Computed values

We ran MACE-MPA-0 (machine-learned potential) on WRu2Ni (space group P4/mmm) (+2% uniaxial strain along [001], other dimensions held) and found that its lowest optical phonon at the zone centre (negative if imaginary) is 99.04 cm⁻¹. When Cu3ZnF7 (space group R3m) is calculated with DFT (r2SCAN), the log moment slope with log volume is -0.02 and the hydrostatic bulk modulus is 62.6 GPa.